DFT results

Formula & Space group & Functional & Energy offset between the first and second valence bands [eV] \\
\hline
Na$_2$GaAlS$_4$ & I$\bar{4}$, No. 82 & r2SCAN & 0.34 \\